ScRuSi (space group Pnma)
functional: r²SCAN
electric field gradient (EFG) V$_{zz}$ at scandium nuclei: -1.39 ×10²¹ V/m²
quadrupole asymmetry parameter for scandium: 0.53
modulus of the scandium nuclear quadrupole coupling e²Qq/h: 7.42 MHz
position of the highest-frequency peak in the scandium NQR spectrum: 1.54 MHz
electric field gradient (EFG) V$_{zz}$ at ruthenium nuclei: 4.04 ×10²¹ V/m²
quadrupole asymmetry parameter for ruthenium: 0.31